* AuAl in P6₃/mcm: r²SCAN+SOC unit cell volume 224.8 Å³, number of atoms in the cell 12, volume per atom 18.73 Å³
* Ca5InSi2 in I4/mcm: r2SCAN unit cell volume 927.0 Å³, number of atoms in the cell 32
* Mg₂Zn₃O₅ in Cm: MACE-MPA-0 (machine-learned potential) unit cell volume 246.1 Å³, number of formula units Z 2
* ordered Hf₀.₂₅Zr₀.₇₅C in Pm3̄m: OFR2 unit cell volume (8 atoms) 102.2 Å³, volume per atom 12.77 Å³
* ordered AuIn₀.₅Ga₀.₅O₂ in C2/m: r²SCAN+D3(BJ)-ATM unit cell volume (16 atoms) 212.0 Å³, volume per atom 13.25 Å³
* Ar in Pm3̄n: rVV10 (remark: doubtful: two programs disagree under rVV10) unit cell volume 294.4 Å³, number of atoms in the cell 8
* Ni(OH)₂ in P3̄m1: PBE unit cell volume 40.95 Å³, number of atoms in the cell 5, volume per atom 8.190 Å³
* Mg₄PdSn₃ in P4/mmm: r2SCAN unit cell volume (Z = 1) 171.0 Å³, volume per atom 21.38 Å³
* InGeGaTe₃ in P3m1: PBEsol unit cell volume (Z = 1) 159.0 Å³
* T′-La2PdO4 in I4/mmm: r²SCAN+rVV10 unit cell volume (Z = 2) 205.5 Å³, volume per atom 14.68 Å³
* LaPd₂Al₂ in P4/nmm: PBEsol unit cell volume 192.4 Å³, number of formula units Z 2
* trigonal Cs₃Sb₂Cl₉ in P3̄m1: PET-OMat-S (machine-learned potential) unit cell volume (14 atoms) 504.6 Å³
* Rb₂CO₃ in P2₁/c: vdW-DF-cx unit cell volume 427.0 Å³, number of formula units Z 4
* Ga3Al2P4As in R3m: GFN1-xTB (tight binding) unit cell volume (hexagonal axes, 30 atoms) 664.4 Å³
* Si5GeN8 in Pm: PET-OMat-S (machine-learned potential) unit cell volume 153.3 Å³, number of formula units Z 1
* Ba₃Sc₄O₉ in R3̄m: r²SCAN+rVV10 unit cell volume (hexagonal axes) 684.5 Å³, number of formula units Z 3